First-principles data

When ZrIn2Si (I4/mmm) is calculated with DFT (PBEsol), the calculated E_gap is 0.0 eV.

We ran r2SCAN meta-GGA on BaAu8Zn4 (I4/mmm) and found that its magnitude of the Zn quadrupole coupling constant is 9.76 MHz and its highest zero-field quadrupole resonance frequency of the Zn nuclei is 2.78 MHz.

We ran HSE06 hybrid DFT on C8H14O6 (P21) and found that its calculated E_gap is 5.8 eV.

When the Se 3d5/2 core level of zinc-blende CdSe (F-43m) is calculated with HSE06 hybrid DFT, the VBM-referenced binding energy (BE) is 52.26 eV.

We ran r2SCAN meta-GGA on Zn3Al4 (P6/mmm) and found that its atomic volume is 16 A^3/atom.

We ran PBEsol+DMFT on Sr2Rh2Co (Immm) and found that its maximum dynamically screened moment of a d shell in the paramagnetic state is 1.446 μB, its max. instantaneous d moment is 1.789 μB and its quasiparticle mass renormalization is 3.296.

We ran r2SCAN meta-GGA on SrZnGa3 (I4mm) and found that its real part of the dielectric function at 633 nm is -4.5 and its imaginary part of the relative permittivity at 633 nm is 24.

We ran r2SCAN meta-GGA on Na3Tl3FeO8 (C2/m) and found that its m*h,a is 1.1 m₀ and its hole effective mass along the b axis is 3.6 m₀.

When Ca2NH (Fd-3m) is calculated with r2SCAN meta-GGA, the G is 43.8 GPa, the Young's modulus E is 105 GPa, the Poisson's ratio is 0.20, the density ρ is 2.48 g/cc, the bulk modulus under hydrostatic loading is 59.0 GPa and the universal elastic anisotropy (AU) is 0.17.

We ran r2SCAN meta-GGA on Y6Al2SiS14 (P3) (temp. 600 K) and found that its median mean free path of heat carriers is 15 nm, its median velocity of the phonons responsible for heat conduction is 3.0 km/s and its median relaxation time of heat-carrying phonons is 4.9 ps.

When the (0001) surface of ScAl2F9 (P-3m1) (ending in half a plane of F over Al, from the bulk band edges) is calculated with r2SCAN meta-GGA, the valence band maximum below the vacuum level is 11.7 eV.

When arsenopyrite-type IrN2 (-2.4% (010) biaxial strain) is calculated with HSE06 hybrid DFT, the atomic volume is 9 A^3/atom.

When GeBr4 (I-42m) (at 6 GPa) is calculated with HSE06+BSE, the Eb^exc of the direct-exciton ground state is 0.727 eV, the optical gap (lowest bright exciton) is 3.248 eV and the real part of the complex refractive index at 589 nm with excitonic effects is 2.240.

We ran r2SCAN meta-GGA on HfSi2GeSe8 (Cmm2) and found that its lowest zone-center optical phonon frequency (negative if imaginary) is -109.9 1/cm.

When electrons in Ba3Ag2Te4 (C2/m) is calculated with r²SCAN + SOC, the Seebeck coefficient α for a doping density of 1e+18/cm³ at 600 K is -553 uV/K, the Seebeck coefficient α for a doping density of 1e+19/cm³ at 600 K is -356 uV/K, the Seebeck coefficient α for a doping density of 1e+20/cm³ at 600 K is -172 uV/K and the Seebeck coefficient α for a doping density of 1e+21/cm³ at 600 K is -50 uV/K.

We ran r2SCAN meta-GGA on Ti3Nb2MoB4 (Amm2) and found that its C44 is 181 GPa, its C55 is 172 GPa and its C66 is 194 GPa.